Computed values

r2SCAN run on monoclinic In3S6Sc (P2_1/m) finished: bulk modulus = 70 GPa
r2SCAN run on triclinic HK2S4SbZn (P-1) finished: electrons per atom (filled shells, Sb 5p) = 2.6, electrons per atom (filled shells, H 1s) = 0.5, band centre from the valence band top (filled shells, H 1s) = -4.64 eV, electrons per atom (filled shells, S 3p) = 5.0, band centre from the valence band top (filled shells, S 3p) = -1.75 eV
HISS run on rhombohedral CsO3RbSn2 (R-3m) finished: computed band gap = 1.99 eV
r2SCAN+SOC run on tetragonal Au2InPd (P4/mmm) finished: density of states within about 0.4 eV of the Fermi level = 0.384 states/eV per atom
r2SCAN+U run on Bi4Mn6O19 (I23) finished: magnetisation = 0.58 T, spin polarisation at Fermi level = 100 %
r2SCAN run on GaAlPSb (Pm), Se substituting for Sb (site 2 of 2), 1 in 8 finished: lattice constant a = 5.736 Å, lattice constant b = 4.120 Å, lattice constant c = 8.184 Å, mean distance from the doped site to its 4 nearest neighbours = 2.590 Å, change in volume per atom = -0.945 %
r2SCAN run on Ba3Ru2IrO9 (R-3m) finished: formation energy = -1.99 eV per atom
PET-MAD-S 1.6+D3(BJ) (machine-learned potential) run on BaLaTe2F (P4/nmm) finished: volume = 32.6 Å³ per atom
r2SCAN run on pseudocubic P4Si3 (P-43m) finished: largest shear thickness coupling k2 = 0.1 %, largest clamped film e31f = 0.10 C/m², largest harvesting figure = 0.09 GPa
r2SCAN+rVV10 shifted to the HSE06 gap run on monoclinic FeS6Ta2 (Cm) finished: computed onset above band gap = 0.28 eV, onset of direct absorption at 10 per μm = 2.39 eV, direct absorption at 589 nm = 0.32 per μm, efficiency of an ideal solar cell 0.5 μm thick by direct absorption = 16.5 %
PBEsol run on rhombohedral B4C2LaTh (R-3m) finished: computed band gap = 0.00 eV
r2SCAN+rVV10 run on rhombohedral BiSbTe3 (R3m) finished: isochoric specific heat at 298 K = 0.172 J/(g K)